Simulation summary

crystal	symmetry	functional	bulk modulus [GPa]
hexagonal BaAg$_{2}$	P6/mmm	r2SCAN	37
monoclinic ZnMnIn$_{4}$S$_{8}$	Cm	r²SCAN+rVV10	46
hexagonal Ru$_{4}$CuAl$_{5}$	P-6m2	PBEsol	181
FeNi4Pd	C2/m	r2SCAN	204
monoclinic TiMnAu$_{4}$	C2/m	SevenNet-l3i5 (machine-learned potential)	115
trigonal BiAlWO$_{6}$	P3	r2SCAN	91
monoclinic MoP$_{3}$O$_{9}$	Cc	r²SCAN+U	50
tetragonal V$_{2}$CrRh$_{9}$	P4/mmm	MACE-MPA-0 (machine-learned potential)	259
orthorhombic Ni$_{2}$RhP	Cmcm	r2SCAN	236
monoclinic CsPuP$_{2}$S$_{7}$	P2$_{1}$/c	r²SCAN+rVV10	24
Remeika phase Ca$_{3}$Rh$_{4}$Sn$_{13}$	-	r2SCAN	80
orthorhombic ordered PdIn$_{0.5}$Ga$_{2.5}$	Immm	r2SCAN	92